{"compound": "orthorhombic AlGa3Ca4", "space_group": "Pmm2", "method": "r²SCAN", "energy above the convex hull [meV per atom]": 18, "E_coh [eV atom⁻¹]": 3.02, "total density of states (TDOS) at E_F [per eV per atom]": 0.45, "unenhanced Sommerfeld coefficient γ [mJ/(mol K²)]": 8.40, "crystal density [g/cm^3]": 3.14}
{"compound": "monoclinic Au2Pd2Sc3", "space_group": "C2/m", "method": "r²SCAN", "energy above the convex hull [meV per atom]": 93, "E_coh [eV atom⁻¹]": 4.68, "total density of states (TDOS) at E_F [per eV per atom]": 0.66, "unenhanced Sommerfeld coefficient γ [mJ/(mol K²)]": 10.92, "crystal density [g/cm^3]": 9.74, "formation energy per atom including spin-orbit coupling [eV atom⁻¹]": -0.818}
{"compound": "triclinic In4Au5Mg", "space_group": "P1", "method": "r²SCAN", "energy above the convex hull [meV per atom]": 81, "E_coh [eV atom⁻¹]": 3.11, "total density of states (TDOS) at E_F [per eV per atom]": 0.31, "unenhanced Sommerfeld coefficient γ [mJ/(mol K²)]": 7.4, "crystal density [g/cm^3]": 11.52, "formation energy per atom including spin-orbit coupling [eV atom⁻¹]": -0.274}
{"compound": "cubic AgAuYSc", "space_group": "F-43m", "method": "PET-OMAD-S (machine-learned potential)", "lowest zone-center optical phonon frequency (negative if imaginary) [cm⁻¹]": 54.36, "average linear CTE at 300 K [ppm/K]": 15.98, "Gruneisen gamma at 300 K": 2.174, "heat capacity C_p at 300 K [J/(mol K)]": 100.20, "S(298.15 K) [J/(mol K)]": 186.32}
{"compound": "Zr2RhGa2", "space_group": "C2/m", "method": "r²SCAN", "energy above the convex hull [meV per atom]": 60, "E_coh [eV atom⁻¹]": 5.27, "total density of states (TDOS) at E_F [per eV per atom]": 0.56, "unenhanced Sommerfeld coefficient γ [mJ/(mol K²)]": 6.65, "crystal density [g/cm^3]": 7.82}
{"compound": "Ti5CuSb2", "space_group": "I4/mcm", "method": "r²SCAN", "constant-volume heat capacity at 50 K [J/(mol K)]": 46.4, "constant-volume heat capacity at 100 K [J/(mol K)]": 118.4, "constant-volume heat capacity at 200 K [J/(mol K)]": 172.0, "constant-volume heat capacity at 298 K [J/(mol K)]": 186.4, "constant-volume heat capacity at 600 K [J/(mol K)]": 196.0, "constant-volume heat capacity at 1000 K [J/(mol K)]": 198.4}
{"compound": "orthorhombic AlIrCe", "space_group": "Pnma", "method": "r²SCAN", "energy above the convex hull [meV per atom]": 0.0, "E_coh [eV atom⁻¹]": 5.83, "total density of states (TDOS) at E_F [per eV per atom]": 0.97, "unenhanced Sommerfeld coefficient γ [mJ/(mol K²)]": 6.84, "crystal density [g/cm^3]": 10.1, "formation energy per atom including spin-orbit coupling [eV atom⁻¹]": -0.931}
{"compound": "tetragonal Ni15Fe4Mo", "space_group": "P4/mmm", "method": "r²SCAN", "energy above the convex hull [meV per atom]": 27, "E_coh [eV atom⁻¹]": 4.79, "total density of states (TDOS) at E_F [per eV per atom]": 0.65, "unenhanced Sommerfeld coefficient γ [mJ/(mol K²)]": 30.6, "crystal density [g/cm^3]": 9.04}